[r2SCAN] Ti₃CTe₃ (P2₁/m, no. 11): plasma frequency = 2.12 eV, root-mean-square Fermi velocity = 3.20 ×10⁵ m/s, ρ·λ = 38.6 ×10⁻¹⁶ Ω m², min. plasma freq. = 0.43 eV, largest principal value of ω_p = 3.54 eV, ρ_0λ along the best axis = 14.6 ×10⁻¹⁶ Ω m²
[r²SCAN+rVV10] BaSrCuTe3 (Cmcm): plasma frequency = 1.71 eV, root-mean-square Fermi velocity = 2.72 ×10⁵ m/s, ρ·λ = 46.7 ×10⁻¹⁶ Ω m², min. plasma freq. = 0.93 eV, largest principal value of ω_p = 2.42 eV, ρ_0λ along the best axis = 24.5 ×10⁻¹⁶ Ω m²